Li2Si (R-3m, #166) was studied in r2SCAN, where its unit cell volume (hexagonal axes) equals 302.0 Å³ and its number of atoms in the cell equals 18. Within r2SCAN, Ca2YNbO6 (P21/c, #14) is found to have a unit cell volume of 261.4 Å³, a number of formula units Z of 2 and a volume per atom of 13.07 Å³. Within PBE, SnGe (Fmmm, #69) is found to have a unit cell volume of 386.2 Å³ and a number of formula units Z of 8. Ti2PtSi2 (P4/mbm, #127) was studied in r2SCAN, where its unit cell volume (10 atoms) equals 146.9 Å³. CuGaGe2N4 (I-4) was studied in r2SCANh, where its unit cell volume (Z = 2) equals 176.5 Å³. Within MACE-MPA-0 (machine-learned potential), Ag3InBi2O6 (C2/m) is found to have a unit cell volume of 422.9 Å³, a number of formula units Z of 2 and a volume per atom of 17.62 Å³. VNi5Cu2 (I4/mmm, #139) was studied in PBEsol, where its unit cell volume (Z = 2) equals 172.7 Å³ and its volume per atom equals 10.79 Å³. Ba3TaAs4 (Pnma, #62) was studied in r2SCAN+rVV10, where its unit cell volume (Z = 4) equals 998.4 Å³ and its volume per atom equals 31.20 Å³. CdSn2I6 (R-3, #148) was studied in r2SCAN+rVV10, where its unit cell volume (hexagonal axes, 27 atoms) equals 1058 Å³ and its volume per atom equals 39.18 Å³. Within N12, Ca8Zn3Ag (P422, #89) is found to have a unit cell volume of 364.0 Å³ and a number of formula units Z of 1. Within r2SCANh, Rb16Li8Al8H47F (P1, #1) is found to have a unit cell volume (Z = 1) of 1161 Å³ and a volume per atom of 14.51 Å³. Within LDA, RbCa2Cl5 (Immm, #71) is found to have a unit cell volume of 400.6 Å³ and a number of atoms in the cell of 16. Within r2SCAN+D3(BJ), SeAs2O6F2 (P-3, #147) is found to have a unit cell volume of 154.0 Å³, a number of atoms in the cell of 11 and a volume per atom of 14.00 Å³. HoScB4 (P6/mmm) was studied in r2SCAN, where its unit cell volume equals 65.64 Å³, its number of atoms in the cell equals 6 and its volume per atom equals 10.94 Å³. Within r2SCAN, SrCu3Ru4O12 (Im-3, #204) is found to have a unit cell volume of 412.4 Å³ and a number of formula units Z of 2. Within MEAM (force field), AlN (R3m, #160) is found to have a unit cell volume (hexagonal axes, Z = 15) of 312.4 Å³ and a volume per atom of 10.41 Å³. Within r2SCAN, Nb2NiAs (P21/m) is found to have a unit cell volume of 123.0 Å³ and a number of atoms in the cell of 8. Within PBE, body-centered cubic Sn is found to have a unit cell volume (2 atoms) of 56.98 Å³. Y2CoMnO6 (P21/c) was studied in PET-OMat-S (machine-learned potential), where its unit cell volume (20 atoms) equals 225.2 Å³. Within r2SCAN, Cr3GeN (Pmc21, #26) is found to have a unit cell volume of 124.8 Å³ and a number of formula units Z of 2. TiZr2VN4 (P4mm, #99) was studied in PBE, where its unit cell volume equals 87.24 Å³, its number of formula units Z equals 1 and its volume per atom equals 10.90 Å³. KRuSe2 (R3m, #160) was studied in HSE06, where its unit cell volume (hexagonal axes, Z = 3) equals 273.8 Å³. Within r2SCAN+rVV10, Ga2Se2Te (R-3m, #166) is found to have a unit cell volume (hexagonal axes, 15 atoms) of 354.1 Å³ and a volume per atom of 23.61 Å³. Within PET-MAD-S 1.6 (machine-learned potential), Ti3Ag (Imm2, #44) is found to have a unit cell volume (Z = 2) of 136.9 Å³. In4PAsSb2 (R3m, #160) was studied in PBEsol, where its unit cell volume (hexagonal axes, 24 atoms) equals 734.4 Å³. Within r2SCAN+D3(BJ), ZrTiTe4 (P2/m) is found to have a unit cell volume of 173.0 Å³ and a number of atoms in the cell of 6. LaRhPtAl2 (P4/nmm, #129) was studied in r2SCAN, where its unit cell volume equals 191.0 Å³, its number of atoms in the cell equals 10 and its volume per atom equals 19.10 Å³. Within r2SCAN, BaPb3 (R-3m, #166) is found to have a unit cell volume (hexagonal axes, 36 atoms) of 1233 Å³. rock-salt CsCl (Fm-3m, #225) was studied in PBEsol, where its unit cell volume equals 328.5 Å³, its number of formula units Z equals 4 and its volume per atom equals 41.07 Å³. TiCoNiZn (F-43m, #216) was studied in PET-OMat-S (machine-learned potential), where its unit cell volume equals 199.6 Å³, its number of formula units Z equals 4 and its volume per atom equals 12.48 Å³. TaMoS2Se2 (P3m1, #156) was studied in rev-vdW-DF2, where its unit cell volume equals 121.4 Å³, its number of atoms in the cell equals 6 and its volume per atom equals 20.23 Å³. ScInSb2Te6 (R3m, #160) was studied in rVV10, where its unit cell volume (hexagonal axes, 30 atoms) equals 988.7 Å³ and its volume per atom equals 32.96 Å³.